* Ti3Zn2Cd in #65: r²SCAN+D3(BJ) (remark: another spin order may be lower) magnetic moment per formula unit 2.86 μB
* lead diselenide (PbSe2) in #140: r²SCAN+rVV10 magnetic moment per formula unit 0.00 μB
* SrHf2CoP4 in #11: DFT-r2SCAN magnetic moment 0.00 μB per formula unit
* Co3CuAg4 in #156: rVV10 (remark: another spin order may be lower) net moment per formula unit 4.98 μB
* Cs6V2Br5F7 in #38: r²SCAN+U (remark: the magnetic order is undecided) total magnetic moment 4.0 μB/formula unit
* LaBiO2Te in Cmcm: r²SCAN+D4 net magnetic moment 0.00 μB per formula unit
* Sr3UZr2N6 in C2/m: DFT-r2SCAN total spin moment 0.00 μB per formula unit
* ThNi8BeSi4 in #9: DFT-r2SCAN net moment 0.00 μB/formula unit
* Na5PS4F2 in #38: r²SCAN+rVV10 total magnetic moment 0.00 μB per formula unit
* selenium diiodide (SeI2) in #136: optB86b-vdW total magnetic moment 0.00 μB/formula unit
* NiPtF6 in #148: LDA+U net moment per formula unit 2.0 μB
* UNpTiO6 in #7: DFT-r2SCAN (remark: the magnetic order is undecided) magnetic moment 5.00 μB per formula unit
* ScMg2Si2 in #26: DFT-r2SCAN total magnetic moment 0.00 μB per formula unit
* aragonite calcium carbonate in #62: DFT-r2SCAN total magnetic moment per formula unit 0.00 Bohr magnetons
* NaHf4Rh3Au2 in P4/mmm: DFT-r2SCAN magnetic moment 0.00 μB/formula unit
* Tl2Nb3Br9 in #12: HSEsol total magnetic moment 0.00 μB/formula unit